Calculated properties

[HSE] LaRh2 (P63/mmc), (10-10) surface, 9.3 Å thick: mean density of states in a window of roughly ±0.2 eV centred on E_F = 0.486 states/eV per atom
[MS-B86bl] AuC2SnV4 (P-6m2): mean density of states in a window of roughly ±0.2 eV centred on E_F = 0.649 states/eV per atom
[DFT-LDA] BaIn2Ir (Cmcm): mean density of states in a window of roughly ±0.2 eV centred on E_F = 0.530 states/eV per atom
[HSE] Cu3Au-type Cu3Pt, under 3 GPa pressure: mean density of states in a window of roughly ±0.2 eV centred on E_F = 0.286 states/eV per atom